{"formula": "Rb₅AsS₄Cl₂", "sg": "Amm2", "xc": "r2SCAN+rVV10", "Rb 4p orbital occupancy per atom": 6.0, "mean energy of the filled rubidium 4p states measured from the valence band edge [eV]": -10.19, "As 4s orbital occupancy per atom": 1.4, "mean energy of the filled arsenic 4s states measured from the valence band edge [eV]": -12.52, "As 4p orbital occupancy per atom": 2.7, "S 3p orbital occupancy per atom": 4.9}
{"formula": "Cmcm silver copper sulfide (010) with a Fm-3m copper(100) overlayer", "xc": "r2SCAN+rVV10", "remark": "this method failed a lab check: work of separation", "work of separation (WoS) [J/m2]": 1.94}
{"formula": "Sr2NH", "sg": "Fd-3m", "xc": "PBEsol", "aggregate compressional wave velocity VP [km/s]": 4.734, "polycrystalline transverse sound velocity [km/s]": 2.874, "θD from elastic constants [K]": 354.0}
{"formula": "RuGe", "sg": "Pnma", "xc": "r2SCAN", "EFG tensor eigenvalue Vzz for Ru [×10²¹ V/m²]": 5.78, "electric field gradient asymmetry η at the ruthenium nucleus": 0.49, "size of the Ru NMR quadrupolar coupling CQ [MHz]": 64.3, "highest Ru NQR frequency [MHz]": 18.5, "EFG tensor eigenvalue Vzz for Ge [×10²¹ V/m²]": -9.50, "electric field gradient asymmetry η at the germanium nucleus": 0.73}
{"formula": "HfCoIn", "sg": "Cmcm", "xc": "r2SCAN + SOC", "orbital magnetic moment of cobalt with spins along c [μB]": 0.050}
{"formula": "PdAu₄In₂", "sg": "Cmmm", "xc": "r2SCAN", "Drude plasma frequency [eV]": 5.80, "square root of the mean-square Fermi velocity [×10⁵ m/s]": 8.32, "λ × ρ0 [×10⁻¹⁶ Ω m²]": 13.1, "minimum plasma frequency [eV]": 5.43, "highest plasma frequency ωp in any direction [eV]": 6.00, "product of resistivity and electron mean free path along the most favourable axis [×10⁻¹⁶ Ω m²]": 12.5}
{"formula": "ScGeSi", "sg": "Cmcm", "xc": "r2SCAN", "Sc 3d contribution to N(EF) in states per eV per Sc atom": 0.48, "Ge 4s contribution to N(EF) in states per eV per Ge atom": 0.028, "Ge 4p contribution to N(EF) in states per eV per Ge atom": 0.29, "Si 3p contribution to N(EF) in states per eV per Si atom": 0.17}
{"formula": "CaCoGe", "sg": "Pnma", "case": "under 6 GPa pressure", "xc": "r2SCAN", "calculated bandgap energy [eV]": 0.00}
{"formula": "Ti₉Ga₂Al", "sg": "P4/mmm", "xc": "r2SCAN", "size of the Al NMR quadrupolar coupling CQ [MHz]": 0.960, "highest Al NQR frequency [MHz]": 0.288}
{"formula": "Al₄SiO₈", "sg": "C2/m", "case": "Ti-for-Al substitution (TiAl), 4i site at (0.24, 0, 0.64)", "xc": "HSE06", "ε(+1/0) − Ev [eV]": 3.17, "donor ionization energy (+1/0) [eV]": 3.46, "acceptor ionization energy (0/-1) [eV]": 5.82, "Ec − ε(0/-1) [eV]": 0.81}
{"formula": "InSb₂Te₄", "sg": "R-3m", "xc": "r2SCAN", "highest phonon energy ħω_max [meV]": 20}
{"formula": "Li₃HoSb₂", "sg": "P-3m1", "xc": "r2SCAN", "imaginary dielectric function ε2 (interband only) at 3 eV": 14, "imaginary dielectric function ε2 (interband only) at 5 eV": 11}
{"formula": "PbSnO₃", "sg": "R-3", "case": "uniaxial [1-100] strain of +3%", "xc": "PBEsol", "strain energy [meV/atom]": 4.979, "uniaxial stress σ (positive in tension) [GPa]": 3.149}
{"formula": "Nb₄Co₆SiGe", "sg": "P-3m1", "case": "1/1 SL", "xc": "WC", "near-Fermi-level density of states (DOS, window half-width ≈ 0.4 eV) [states/eV per atom]": 1.158}
{"formula": "Ba₂HfTiRh₂P₄", "sg": "C222", "xc": "PBEsol", "remark": "without LO-TO splitting", "top zone-centre optical mode [cm⁻¹]": 370}
{"formula": "Y₂PdSi₃", "sg": "Imm2", "xc": "r2SCAN", "L* value": 73, "a* coordinate in CIELAB color space": 0.00, "CIELAB yellow-blue coordinate b*": -2, "C* (CIELAB color)": 2}